[DFT-PBEsol] In4NAs2P (P3m1): cell volume = 192.5 Å³, number of atoms in the cell = 8
[DFT-PBEsol] GaAl6 (C2/m): volume of the conventional unit cell = 228.5 Å³, number of formula units Z = 2, volume per atom = 16.32 Å³